{"formula": "Mn₂FeTaO₆", "sg": "R3", "xc": "hybrid DFT (HSE06)", "max abs(m) in Mn atomic spheres [μB]": 4.19, "max abs(m) in Fe atomic spheres [μB]": 3.99, "max abs(m) in O atomic spheres [μB]": 0.11}
{"formula": "LiHgZn₂F₈", "sg": "Cmmm", "xc": "hybrid DFT (HSE06)", "max abs(m) in Hg atomic spheres [μB]": 0.34, "max abs(m) in F atomic spheres [μB]": 0.16}
{"formula": "SrCrF₅", "sg": "C2/c", "xc": "hybrid DFT (HSE06)", "max abs(m) in Cr atomic spheres [μB]": 2.40}
{"formula": "Ba₂Co(PO₄)₂", "sg": "P2₁/c", "xc": "hybrid DFT (HSE06)", "max abs(m) in Co atomic spheres [μB]": 2.63}
{"formula": "CeAl₂CmO₆", "sg": "Imm2", "xc": "hybrid DFT (HSE06)", "max abs(mCm) within atomic spheres [μB]": 6.48, "max abs(m) in Ce atomic spheres [μB]": 0.94}
{"formula": "Rb₂Ag₂F₇", "sg": "P1̄", "xc": "hybrid DFT (HSE06)", "max abs(m) in Ag atomic spheres [μB]": 0.29, "max abs(m) in F atomic spheres [μB]": 0.10}
{"formula": "Ce₃Pm₄YN₈", "sg": "R3̄m", "xc": "hybrid DFT (HSE06)", "remark": "4f moments left out", "max abs(m) in Ce atomic spheres [μB]": 0.80}
{"formula": "MgV₆O₁₅", "sg": "Cm", "xc": "hybrid DFT (HSE06)", "max abs(m) in V atomic spheres [μB]": 0.71}
{"formula": "Na₆CoBr₈", "sg": "R3̄m", "xc": "hybrid DFT (HSE06)", "max abs(m) in Co atomic spheres [μB]": 2.71}
{"formula": "Mn2P5O16", "sg": "P2/c", "xc": "hybrid DFT (HSE06)", "max abs(m) in Mn atomic spheres [μB]": 3.03}
{"formula": "Fe₂GeO₅", "sg": "Cmcm", "xc": "hybrid DFT (HSE06)", "max abs(m) in Fe atomic spheres [μB]": 3.94}
{"formula": "CoI₂·2H₂O", "sg": "P1̄", "xc": "hybrid DFT (HSE06)", "max abs(m) in Co atomic spheres [μB]": 2.55}